DFT results

Within DFT-LDA, LuCuO2 (space group R-3m) is found to have a unit cell volume (hexagonal axes) of 167.1 Å³ and a number of formula units Z of 3.
Within WC, beta-HgS (space group No. 216) is found to have a unit-cell volume (Z = 4) of 204.8 Å³.
Au4Bi4O4SeS3 (space group Imm2) was studied in r2SCAN meta-GGA, where its cell volume (Z = 2) equals 600.4 Å³ and its volume per atom equals 18.76 Å³.
AlPt3Fe2 (space group No. 164) was studied in r2SCAN meta-GGA, where its volume of the conventional unit cell (Z = 2) equals 170.3 Å³.
Within HSE06 hybrid DFT, AuBa2I5 (space group No. 12) is found to have a conventional cell volume (Z = 2) of 823.4 Å³.
Within r2SCAN meta-GGA, SnAl2Pd7 (space group No. 139) is found to have a unit cell volume of 320.8 Å³, a number of formula units Z of 2 and a volume per atom of 16.04 Å³.
Within r2SCAN meta-GGA, Pt3Nb2 (space group No. 139) is found to have a volume of the unit cell of 159.9 Å³ and a number of atoms in the cell of 10.
CuNiRuTa (space group No. 2) was studied in r2SCAN meta-GGA, where its volume of the conventional unit cell (4 atoms) equals 52.71 Å³.
Within HSE06 hybrid DFT, Au2CaSr (space group No. 225) is found to have a unit cell volume (16 atoms) of 423.7 Å³.
Within r2SCAN meta-GGA, Ta4IrCd3 (space group Pmmm) is found to have a volume of the conventional unit cell of 142.1 Å³ and a number of atoms in the cell of 8.
Al2In6N4AsP3 (space group No. 8) was studied in r2SCAN meta-GGA, where its volume of the unit cell (Z = 2) equals 675.7 Å³ and its volume per atom equals 21.11 Å³.
Within PET-OMat-S (machine-learned potential), rock-salt TiN (space group No. 225) is found to have a unit cell volume of 76.99 Å³ and a number of formula units Z of 4.